[r2SCAN] Sr-doped Al at 500 K: free energy change per solute atom on segregation from the bulk to grain boundaries = -1.738 eV, ΔE_seg (deepest site) = -2.549 eV, solute misfit volume = 25.769 Å³
[r2SCAN] La-doped Cu at 750 K: free energy change per solute atom on segregation from the bulk to grain boundaries = -1.88 eV, ΔE_seg (deepest site) = -2.42 eV, solute misfit volume = 22.4 Å³